Calculated properties

Ni$_{2}$FeNbO$_{6}$ (nickel iron niobium oxide) (space group R3); PBE0; computed band gap: 4.0 eV
intermetallic Ru$_{2}$CoAg(11$\bar{2}$0) surface (space group P3m1), film thickness 6.7 Å; r2SCAN meta-GGA; density of states within about 0.2 eV of the Fermi level: 0.744 states/eV per atom; spin polarisation near the Fermi level: -5.66 %; largest spin moment on one atom: 2.124 μB